SrNpVO6 [P312] by HSE06 => computed band gap 2.36 eV
BeCd5Se2Te4 [P3m1] by HSE06 => computed band gap 1.11 eV